Computed values

1. NSn3Zr5 [#193], (11-22) facet: the study of adsorption in HSE06+D4 (starting from r2SCAN's structures) energy of adsorption of hydrogen from D4-corrected HSE06 -1.33 eV
2. CuFeIrO6 [#15]: r2SCAN+U 2p orbital population per O atom (occupied states) 4.9, VBM-referenced center of mass of the occupied O 2p partial DOS -3.59 eV
3. Cd2F7Rb2Tl [#139]: r2SCAN shifted to the HSE06 gap n(E ⊥ c) at 589 nm 1.59, index of refraction for c-polarized light (589 nm) 1.60
4. BiLaO4 [#15], -1% uniaxial strain along [010]: HSE06 calculated band gap 2.61 eV
5. BBa3Br3O3 [#2]: r2SCAN+rVV10 Pugh's ratio B/G 2.83, longitudinal elastic wave velocity (v_l) 3.34 km/s, v_t 1.64 km/s, average elastic wave velocity v_m 1.84 km/s, θ_D 189 K, minimum lattice contribution to the thermal conductivity 0.44 W m-1 K-1
6. As4Cd2SiSn [#82], iron replacing silicon: r2SCAN+rVV10, against HSE06's band edges donor ionisation energy (E_C − E_D) 0.77 eV, E_A − E_V 0.38 eV, ionisation energy of the defect's deepest level with respect to the closer band edge 0.38 eV, defect emission peak energy 0.42 eV, classical capture barrier 0.41 eV
7. MnPd3Sn [#15]: r2SCAN atomic volume 16.0 A^3/atom
8. Cu2ZnSnS4 [Pmn21], N on S's site, site 2a at 0 0.67 0.38: r2SCAN with HSE06 band edges (remark: further charges may be stable) zero-phonon line (ZPL) for electron capture at q = 0 0.75 eV, reorganisation energy λ for electron capture by a centre of charge 0 0.12 eV, vertical emission energy for radiative electron capture by the 0 state 0.64 eV, full width at half maximum of the emission band at 300 K for electron capture at charge 0 0.18 eV
9. BaMg2N4W [#121]: HSE06 calculated band gap 3.45 eV
10. Zr6NbRh2 [C2/m]: r2SCAN perceptual lightness L* 81, a* (CIELAB colour) 0.00, CIE 1976 b* coordinate 4, C*_ab 4
11. P-3m1 CaCd2P2 (10-11) with a R-3m MgCN2 (01-12) overlayer: r2SCAN+rVV10 with HSE06 band edges E_v(MgCN2) - E_v(CaCd2P2) -2.25 eV, E_c(MgCN2) - E_c(CaCd2P2) 1.16 eV
12. Sc2AuAl2 [P4/mbm]: r2SCAN density of states at the Fermi level 0.64 per eV per atom
13. B2Co5Ti3 [#127]: r2SCAN ρλ along the worst axis 88.7 ×10⁻¹⁶ Ω m²
14. La4Rh2Ir [Fdd2]: r2SCAN single-crystal elastic constant C11 63.1 GPa, single-crystal elastic constant C12 51.3 GPa, single-crystal elastic constant C13 50.8 GPa, single-crystal elastic constant C22 86.8 GPa, single-crystal elastic constant C23 48.2 GPa, single-crystal elastic constant C33 83.4 GPa
15. AlPSiSr2 [#11]: r2SCAN+rVV10 single-crystal elastic constant C46 -1.1 GPa
16. F6PdSr2 [#64]: r2SCAN shortest Pd–F distance 1.98 angstrom, shortest Sr–F distance 2.47 angstrom
17. AgZnInSe3 [I-42d], start: r²SCAN, carriers: electrons: G₀W₀@r2SCAN, with spin-orbit coupling where it matters, at 300 K conduction-band density of states mass from G₀W₀ 0.11 m_e
18. Mn6AlP4 [P-6m2]: r2SCAN normalized volume derivative of the magnetic moment, (V/M)(dM/dV) 1.55, bulk modulus B 112 GPa
19. Ac2At2Sn [#166]: r2SCAN+rVV10 valence-band hole effective mass within the ab plane 0.99 m_e, m_h* along c 11 m_e
20. PuAl3 [R-3m], +3.6% uniaxial strain along [11-20]: PBEsol (remark: not the ground state) D(E) averaged from about 0.4 eV below to about 0.4 eV above E_F 1.668 states/eV per atom, spin polarization P close to the Fermi level 71.90 %, maximum local spin moment 4.807 μ_B, total energy per atom referenced to zero strain 7.515 meV per atom, axial stress under uniaxial loading (tensile positive) 3.337 GPa
21. Ag2Al7CaSr2 [#166]: r2SCAN shortest Ag–Al distance 2.69 angstrom, nearest-neighbour Al–Al distance 2.82 angstrom, shortest Ca–Ag distance 3.30 angstrom, shortest Sr–Al distance 3.34 angstrom
22. PdPtTiZn [#216]: r2SCAN DOS at E_F with SOC 0.63 per eV per atom
23. IrSr2 [#225]: r2SCAN unscreened Drude plasma energy 3.36 eV, lowest plasmon frequency 0.82 eV, onset of interband transitions 1.05 eV, width of the transparent window on the high-energy side of the plasmon 0.24 eV, plasmonic quality factor −ε_1/ε_2 at 633 nm 0.28, solar absorptance of an opaque sample 55 %
24. LaNi2B2 [C2/c]: r2SCAN ε_1 at 633 nm 3.2, imaginary part of the relative permittivity at 633 nm 18
25. Ba2Si [#62], at 600 K: r2SCAN a-axis κ_ph within one 100 nm crystallite 0.48 W m-1 K-1, lattice thermal conductivity along the b axis within a single 100 nm grain 0.51 W m-1 K-1, single-grain lattice thermal conductivity κ_l (c axis, 100 nm grain) 0.50 W m-1 K-1
26. AgS2Y [#113]: r2SCAN static dielectric constant ε_0 16.7
27. AuNaO2 [#63]: r2SCAN V_zz at the Na nucleus -0.75 ×10²¹ V/m², asymmetry parameter η of the Na EFG tensor 0.63, unsigned quadrupole coupling constant (QCC) of Na 1.89 MHz, highest ν_NQR(Na) 1.01 MHz, V_zz at the O nucleus -14.9 ×10²¹ V/m², asymmetry parameter η of the O EFG tensor 0.24
28. Au3Ba2Zn2 [#63]: r2SCAN ρλ along the worst axis 25.7 ×10⁻¹⁶ Ω m²
29. Cl2Cs2N2O6Pb [#141]: r2SCAN F_vib including zero-point energy at 50 K 70 meV per atom, F_vib including zero-point energy at 100 K 64 meV per atom, F_vib including zero-point energy at 200 K 42 meV per atom, F_vib including zero-point energy at 298 K 11 meV per atom, F_vib including zero-point energy at 600 K -118 meV per atom, F_vib including zero-point energy at 1000 K -342 meV per atom
30. celestine (O4SSr), chlorine replacing oxygen, site 4c at 0.2 0.25 0.54, in the growth that favours it most: r2SCAN with HSE06 band edges defect formation enthalpy with the Fermi energy at midgap 2.34 eV
31. GeO4Ti [#65], temperature: 300, grain: 20: r2SCAN κ_L along the highest-κ direction at 300 K (r2SCAN, BTE) 29.57 W m-1 K-1, average LTC at 300 K excluding isotope scattering, from r2SCAN Boltzmann transport calculations 20.01 W m-1 K-1, 4-phonon to total scattering rate ratio for heat-carrying modes (phonon BTE, r2SCAN, 300 K) 6.2 %, thermal-conductivity-weighted median phonon mean free path at 300 K from r2SCAN BTE calculations 24.4 nm, κ_lat along the a axis at 300 K from the phonon Boltzmann equation in r2SCAN 16.27 W m-1 K-1, b-axis lattice thermal conductivity at 300 K from the Boltzmann transport equation with r2SCAN 13.24 W m-1 K-1
32. a-Al35.7Mg5.3O58.9: r2SCAN+rVV10 (remark: a learned potential made the glass; this method failed its lab check; its conductivities tend to be low) κ_AF(100 K) 0.580 W m-1 K-1, κ_AF(150 K) 0.924 W m-1 K-1, κ_AF(200 K) 1.19 W m-1 K-1, κ_AF(250 K) 1.38 W m-1 K-1, κ_AF(400 K) 1.70 W m-1 K-1, κ_AF(500 K) 1.80 W m-1 K-1